Calculated properties

At the DFT (LDA) level, HgMn3Te4 in P-3m1, #164 (remark: another spin order may be lower) shows a total spin moment of 10.45 μB per formula unit.
At the DFT-PBEsol level, PrTeCl in P4/nmm, #129 (remark: other calculations of this phase find no net moment) shows a total magnetic moment of 2.00 μB per formula unit.
At the DFT-r2SCAN level, CaMg3SiN4 in I4_1/a, #88 shows a net moment of 0.00 μB/formula unit.
At the r²SCAN+rVV10 level, CaMn2Sb2 in P-3m1, #164 shows a magnetic moment per formula unit of 0.00 μB.
According to DFT-r2SCAN, barium aluminum niobate in R-3m, #166 has a magnetic moment per formula unit of 0.00 μB.
At the r²SCAN+rVV10 level, GdInGe30Te24Se8 in Cm (remark: the magnetic order is undecided) shows a total spin moment of 6.99 μB per formula unit.
At the DFT-r2SCAN level, eitelite Na2Mg(CO3)2 shows a net magnetic moment of 0.00 μB per formula unit.
At the DFT-PBEsol level, Mn2IrRh2PtAl2 in P-4m2, #115 (remark: another spin order may be lower) shows a total magnetization of 8.89 μB per formula unit.
At the r²SCAN+U+rVV10 level, Cs3CoBr5 in Pnma shows a net moment of 0.00 μB/formula unit.
At the DFT-PBE level, Rb4Li2Gd3H11 in I4mm shows a net magnetic moment of 0.00 μB/formula unit.
According to WC, FeIrCo12 in R-3, #148 (remark: another spin order may be lower) has a magnetic moment per formula unit of 22.01 μB.
At the r²SCAN+rVV10 level, Cs2MgU2Se6 in C2/m, #12 shows a magnetic moment per formula unit of 4.00 μB.
At the DFT-r2SCAN level, UNi2Ge2 in I4/mmm, #139 (remark: not the ground state) shows a magnetic moment per formula unit of 3.32 μB.
At the r²SCAN+rVV10 level, Li4MgZn11In20Te8Se36 in C2, #5 shows a net magnetic moment of 0.00 μB per formula unit.
At the AM05 level, MnCoSi in I4mm, #107 (remark: another spin order may be lower) shows a magnetic moment of 2.18 μB per formula unit.
According to DFT-r2SCAN, Na2Ir2SnC in Immm, #71 has a total magnetic moment per formula unit of 0.00 μB.
According to r²SCAN+U, schafarzikite-type CoAs2O4 has a total spin moment per formula unit of 0.00 μB.
According to DFT-r2SCAN, La3Au3Sb4 in I-43d, #220 has a magnetic moment of 0.00 μB per formula unit.
According to B3PW91, CuS2O7 in P-1 (remark: other calculations of this phase find no net moment) has a M_tot per f.u. of 1.0 μ_B.
At the DFT-PBE level, NaSnN in P6_3mc, #186 shows a total spin moment of 0.00 μB per formula unit.
At the DFT-HSE06 level, Dy3YO6 in Ia-3, #206 (remark: 4f moments left out) shows a total spin moment of 0.00 μB/formula unit.
According to DFT-r2SCAN, Ga2TaO3 in P2_1/c, #14 has a net moment per formula unit of 0.00 μB.
According to DFT-r2SCAN, TaReAs in Pnma, #62 has a total magnetic moment of 0.00 μB per formula unit.
According to r²SCAN+rVV10, trinickel boride in Pnma, #62 has a magnetic moment per formula unit of 0.00 μB.
According to r²SCANh, CuAlAs2 in P-42_1m, #113 has a magnetic moment per formula unit of 0.00 μB.
At the DFT-r2SCAN level, WReNi2Ir2 in P2_1/m, #11 shows a total magnetic moment of 0.00 μB/formula unit.
At the DFT-r2SCAN level, Pt2ZnAl in I4/mmm shows a magnetic moment of 0.00 μB per formula unit.
According to r²SCAN+rVV10, Mg3SbN in P63/mmc has a magnetic moment of 0.16 μB per formula unit.
At the WC level, AgErS2 in R-3m (remark: another spin order may be lower) shows a magnetic moment of 2.94 μB per formula unit.
According to DFT-r2SCAN, Li2ZrV2O5 in C2/m, #12 has a magnetic moment of 0.00 μB/formula unit.
At the r²SCAN+rVV10 level, AmTl9Po6 in I4/m shows a net moment per formula unit of 6.11 μB.
At the BLYP level, LaNi12B6 in Cmc2_1, #36 shows a magnetic moment per formula unit of 0.00 μB.